{"compound": "HoMn6Sn6", "space_group": "#191", "method": "DFT (r2SCAN)", "percent change of axes for 1 percent of volume (a)": 0.39, "percent change of axes for 1 percent of volume (c)": 0.22}